First-principles data

At the r²SCAN level, Nb5B6 (Cmmm) shows a r2SCAN square-wire resistivity ρ (w = 8 nm, T = 300 K, any SOC correction included) of 24.3 micro-ohm cm, a Drude momentum relaxation time of electrons at room temperature in r2SCAN, with any spin-orbit coupling correction included of 15.5 fs, a r2SCAN Ziman electron-phonon resistivity at 77 K, SOC-corrected where applicable of 0.81 micro-ohm cm, a Drude plasma energy at the r2SCAN level, with any correction for the spin-orbit interaction of 5.04 eV, a temperature coefficient of the phonon-limited resistivity at room temperature (r2SCAN, with any spin-orbit correction) of 0.459 % per K and a maximum-to-minimum directional resistivity ratio from r2SCAN with any spin-orbit coupling correction of 1.27.
According to r²SCAN, Li2RhGa (F-43m) has a r2SCAN square-wire resistivity ρ (w = 8 nm, T = 300 K, any SOC correction included) of 22.3 micro-ohm cm, an electron momentum relaxation time at room temperature (Drude model) of 13.2 fs, a r2SCAN Ziman electron-phonon resistivity at 77 K, SOC-corrected where applicable of 1.30 micro-ohm cm, a r2SCAN plasma frequency of 6.68 eV, a temperature coefficient of the phonon-limited resistivity at room temperature (r2SCAN, with any spin-orbit correction) of 0.375 % per K and a maximum-to-minimum directional resistivity ratio from r2SCAN with any spin-orbit coupling correction of 1.00.